Simulation summary

At the GGA-PBEsol level, an In atom occupying a Pd lattice site in PdTe5 [P2/m, monoclinic] (substituted fraction x = 1/4) shows a substitutional energy of 0.71 eV.
At the r2SCAN + spin-orbit coupling level, LiCdInSe3 [Cm, monoclinic] shows a r2SCAN-calculated gap including spin-orbit effects of 1.50 eV.